Q: What does r2SCAN+rVV10 give for orthorhombic ScAlN2 (110) [wurtzite (10-10)] with a tetragonal AlGaAs2 (100) [zincblende (110)] overlayer?
A: The work of separation is 1.37 J m-2, the minimum distance across the interface d_min is 1.88 Å and the potential step due to the interface dipole is 1.63 eV.

Q: What does r2SCAN+rVV10 give for rhombohedral La4Ti3O12 (10-14) with a cubic TlBr (100) overlayer?
A: The work of separation is 0.627 J m-2, the minimum distance across the interface d_min is 2.55 Å and the potential step due to the interface dipole is -0.0588 eV.

Task: estimate the r2SCAN+rVV10 result for TaN-terminated Ta2N (10−11) (ε-Fe2N type) with an AgMg (110) overlayer.
Answer: work of separation 2.07 J m-2, adhesion work (no more than twice the surface energy of the metal) 2.07 J m-2, contact angle (CA) 25 ° and equilibrium interfacial distance d_0 2.09 Å

Task: estimate the r2SCAN+rVV10 result for tetragonal SrWO4 (001) with an orthorhombic Sb2Se3 (100) overlayer.
Answer: work of separation 0.272 J m-2, minimum distance across the interface d_min 2.90 Å and potential step due to the interface dipole -0.0751 eV

Q: What does r2SCAN+rVV10 give for P63/mmc Al5C3N(0001) on Fd-3m Ge(111), fit 2?
A: The work of separation is 0.961 J m-2, the minimum distance across the interface d_min is 2.18 Å and the potential step due to the interface dipole is -1.48 eV.

Task: estimate the r2SCAN+rVV10 result for cubic PbSe (100) with a hexagonal PtSb (10-11) overlayer (remark: this method failed a lab check: work of separation).
Answer: work of separation 1.00 J m-2

Task: estimate the r2SCAN+rVV10 result for cubic TaN (100) with a B2 YAg (100) overlayer.
Answer: work of separation 2.88 J m-2, minimum distance across the interface d_min 2.35 Å and work function of YAg minus that of TaN 0.407 eV

Task: estimate the r2SCAN+rVV10 result for tetragonal PdS (101) with a tetragonal SnO2 (100) overlayer.
Answer: work of separation 0.853 J m-2, minimum distance across the interface d_min 2.07 Å and potential step due to the interface dipole 0.944 eV

Task: estimate the r2SCAN+rVV10 result for cubic BAs (110) with a trigonal Sc2C (0001) overlayer, lattice match 3 (remark: this method failed a lab check: work of separation).
Answer: work of separation 3.14 J m-2

Q: What does r2SCAN+rVV10 give for tetragonal CuAl2 (110) with a cubic FeNi3 (111) overlayer?
A: The work of separation is 4.13 J m-2, the minimum distance across the interface d_min is 2.39 Å and the work function of FeNi3 minus that of CuAl2 is 0.733 eV.

Q: What does r2SCAN+rVV10 give for cubic RuS2 (100) with a tetragonal BaSrTi2O6 (110) [perovskite (100)] overlayer?
A: The work of separation is 0.998 J m-2, the minimum distance across the interface d_min is 2.59 Å and the potential step due to the interface dipole is 0.743 eV.

Task: estimate the r2SCAN+rVV10 result for Fm-3m CaF2(111) on R3m MoS2(0001).
Answer: work of separation 0.25 J m-2, minimum distance across the interface d_min 3.08 Å and potential step due to the interface dipole 0.13 eV

Q: What does r2SCAN+rVV10 give for rock-salt MgO (100) with a cubic InSb (100) overlayer?
A: The work of separation is 0.455 J m-2, the minimum distance across the interface d_min is 2.35 Å and the potential step due to the interface dipole is 1.37 eV.

Q: What does r2SCAN+rVV10 give for P2/c ScTaO4(110) on P-4m2 InGaAs2(100) [zincblende (110)]?
A: The work of separation is 0.450 J m-2, the minimum distance across the interface d_min is 2.27 Å and the potential step due to the interface dipole is -0.211 eV.

Task: estimate the r2SCAN+rVV10 result for TiO2 (110) [P42/mnm] with a 4H SiC (10-10) overlayer.
Answer: work of separation 1.54 J m-2, minimum distance across the interface d_min 1.47 Å and potential step due to the interface dipole 0.17 eV

Task: estimate the r2SCAN+rVV10 result for monoclinic Sb2AsS2 (20-1) with a monoclinic AlNbO4 (001) overlayer.
Answer: work of separation 0.40 J m-2, minimum distance across the interface d_min 3.01 Å and potential step due to the interface dipole 0.04 eV

Task: estimate the r2SCAN+rVV10 result for Pm-3m RbHgF3(110) on Fd-3m Si(100), fit 4.
Answer: work of separation 2.23 J m-2, minimum distance across the interface d_min 1.63 Å and potential step due to the interface dipole 0.646 eV

Q: What does r2SCAN+rVV10 give for NiAl(110) on Sr2TiO4(001) (K2NiF4 structure) (remark: this method failed a lab check: a work of adhesion's change between two substrates)?
A: The work of separation is 1.16 J m-2, the adhesion work (no more than twice the surface energy of the metal) is 1.16 J m-2 and the contact angle (CA) is 115 °.

Task: estimate the r2SCAN+rVV10 result for P42/mnm MoO2(101) on R3m ZrCl2(0001) (remark: this method failed a lab check: work of separation).
Answer: work of separation 0.38 J m-2

Q: What does r2SCAN+rVV10 give for tetragonal Ti2N (111) with a cubic ZrRh3 (110) overlayer?
A: The work of separation is 5.07 J m-2, the minimum distance across the interface d_min is 2.08 Å and the work function of ZrRh3 minus that of Ti2N is 0.07 eV.

Q: What does r2SCAN+rVV10 give for rhombohedral KErTe2 (10-14) with a cubic InAs (110) overlayer?
A: The work of separation is 0.578 J m-2, the minimum distance across the interface d_min is 2.91 Å and the potential step due to the interface dipole is 0.662 eV.

Q: What does r2SCAN+rVV10 give for F-43m AlP(110) on Pnma LaRhO3(100)?
A: The work of separation is 2.52 J m-2, the minimum distance across the interface d_min is 1.90 Å and the potential step due to the interface dipole is 1.29 eV.

Q: What does r2SCAN+rVV10 give for R3m InSe(0001) on I41/amd YVO4(100)?
A: The work of separation is 0.277 J m-2, the minimum distance across the interface d_min is 3.07 Å and the potential step due to the interface dipole is 0.0671 eV.

Task: estimate the r2SCAN+rVV10 result for cubic CaSe (100) with an orthorhombic TiGe2 (010) overlayer, lattice match 2 (remark: this method failed a lab check: work of separation).
Answer: work of separation 0.584 J m-2